r2SCAN+rVV10 run on CaSr2BaSb2O (I4mm) finished: shear modulus G = 25.2 GPa, Young's modulus E = 62.3 GPa, Poisson ratio (ν) = 0.24, theoretical density = 4.72 g cm⁻³, bulk modulus = 38.3 GPa, universal elastic anisotropy index = 0.41
r2SCAN+rVV10 run on SnO (Pmn21) finished: Sn 5s orbital occupancy per atom = 1.5, centroid of the occupied Sn 5s PDOS (E_VBM = 0) = -4.75 eV, Sn 5p orbital occupancy per atom = 1.3, centroid of the occupied Sn 5p PDOS (E_VBM = 0) = -3.25 eV, O 2p orbital occupancy per atom = 5.0, centroid of the occupied O 2p PDOS (E_VBM = 0) = -4.04 eV
DFT (r2SCAN) run on Zn3Pd2Ti2 (C2/m) finished: average Ti Bader charge = 1.44 e, average Pd Bader charge = -1.23 e, average Zn Bader charge = -0.14 e
DFT (r2SCAN) run on NaSnO5As (C2/c) finished: mean atomic volume = 12.8 Å³ per atom
r2SCAN+rVV10 run on BaLi2GeSe4 (I-42m) finished: mean atomic volume = 25.4 Å³ per atom
DFT (r2SCAN) run on VNb2TaN (P4/mmm) finished: N 2p orbital occupancy per atom = 4.0, mean energy of the filled nitrogen 2p states measured from the Fermi level = -5.90 eV
DFT (r2SCAN) run on α-quartz GeO2, vanadium hopping between interstitial positions, charge state +2, unpaired electrons: 3 (remark: this method missed its lab check) finished: migration energy barrier in the [0 0 1] direction = 0.32 eV
DFT (r2SCAN) run on MnGa2S4 (P-42m), at 300 K finished: κph ∥ a = 18 W/(m K), κ_lat (b axis) = 18 W/(m K), lattice part of the thermal conductivity along c = 9.4 W/(m K)